crystal  symmetry  method  total magnetic moment [μB/formula unit]
LiCaAs  P63/mmc, #194  PBE  0.00